Computed values

According to r2SCAN meta-GGA, V6Mo5Sn [Immm, No. 71] has a DOS at the Fermi level of 0.70 per eV per atom.
At the r2SCAN meta-GGA level, TaFePd6 [P4/mmm, No. 123] shows a maximum on-site magnetic moment of 3.56 μB, a saturation magnetization of 0.39 T, an absolute value of the spin polarization at EF of 40 % and a min(E_non-FM) − EFM of 11 meV per magnetic atom.
According to r2SCAN + SOC, Fe7CoN2 [Fm-3m, No. 225] has an orbital moment per Co atom (M ∥ a) of 0.095 μB and an orbital moment per N atom (M ∥ a) of 0.002 μB.
At the optB88-vdW level, I at the Te position in Pd2BiTe3 [P-3m1, No. 164] (1 in 18) (remark: doubtful: it includes the strain energy of another functional's geometry) shows an energy of substitution of -0.03 eV.